| compound | symmetry | system | functional | remark | result |
|---|---|---|---|---|---|
| MgCd2Se3 | C2/m | - | r²SCAN | - | atomic volume 22.2 A^3/atom |
| (NH4)2FeF5·H2O | Pbcn | - | HSE | - | size of the largest magnetic moment inside any iron atomic sphere 4.10 μ_B |
| VHfAs | #62 | - | r²SCAN | - | n(As 4p) per atom summed over filled states 3.7; band center ε_4p − EF of occupied As states -4.96 eV |
| Y8P4Se3 | #12 | - | r²SCAN | - | second-order elastic constant C44 40.4 GPa; second-order elastic constant C55 39.5 GPa; second-order elastic constant C66 38.4 GPa; second-order elastic constant C15 -1.9 GPa; second-order elastic constant C25 -0.1 GPa; second-order elastic constant C35 -1.7 GPa |
| In8AgCuAu2 | #139 | - | PBEsol+D3 | - | DOS within ~0.4 eV of EF 0.339 states/eV per atom |
| InScAg2O4 | #164 | In vacancy (V_In) | r²SCAN with HSE06 band edges | further charges may be stable | (3−/2−) thermodynamic transition level above the valence band edge 1.30 eV; (3−/2−) thermodynamic transition level below the conduction band edge 0.88 eV |
| amorphous Sb50As11Se23S16 | - | - | r²SCAN with HSE06's shift | a learned potential made the glass; this method failed a lab check: Tauc gap, between like materials | calculated optical band gap Eg from the Tauc plot 0.723 eV |
| C2H10CrN2O4 | #19 | - | r²SCAN+U+rVV10 | - | n(N 2p) per atom summed over filled states 3.9; VBM-referenced center of mass of the occupied N 2p partial DOS -6.35 eV; n(H 1s) per atom summed over filled states 0.5; VBM-referenced center of mass of the occupied H 1s partial DOS -5.50 eV; n(Cr 3d) per atom summed over filled states 3.9; VBM-referenced center of mass of the occupied Cr 3d partial DOS -3.06 eV |
| K2PrZr(PO4)3 | P213 | - | r²SCAN shifted to the HSE06 gap | - | direct optical absorption onset E_onset at 10 μm⁻¹ 6.63 eV; absorption coefficient at 589 nm from direct transitions 0.00 per μm; ideal PCE at 0.5 μm absorber thickness (direct transitions only) 0.0 % |
| CaRu2Ge2 | Fddd | - | r²SCAN | - | N(EF) 0.20 per eV per atom |
| wurtzite-kesterite SnZnAg2S4 | - | - | GGA-PBEsol | - | calculated bandgap energy 0.50 eV |
| ScAuFr2Br2Cl4 | #139 | - | PET-MAD-S 1.6 (machine-learned potential) | - | lowest zone-center optical phonon frequency (negative if imaginary) 18.63 cm^-1 |